formula  space group  theory  result
orthorhombic Ca2GeTe3  Immm  r2SCAN+rVV10  electric field gradient V_zz at Ca -0.53 ×10²¹ V/m²; η_Q(Ca) 0.42; magnitude of the Ca quadrupole coupling constant 0.524 MHz; highest NQR transition frequency for Ca 0.110 MHz; electric field gradient V_zz at Ge -0.50 ×10²¹ V/m²; η_Q(Ge) 0.91
monoclinic PbIn2I2Br2  C2/m  r2SCAN+rVV10 shifted to the HSE06 gap  calculated excess of the optical onset over the energy gap 0.15 eV; direct absorption edge (α = 10 μm⁻¹) 2.95 eV; direct-transition absorption coefficient α(589 nm) 1.1 per μm; photovoltaic efficiency limit of a 0.5 μm film from direct optical transitions 18.7 %